Simulation summary

AgCaAs in P-62m by PET-OMAD => isochoric thermal pressure coefficient γV (ML potential, 300 K) 3.62 MPa/K
Nb4Co2O13 in C2/m by PET-OMAD => isochoric thermal pressure coefficient γV (ML potential, 300 K) 0.62 MPa/K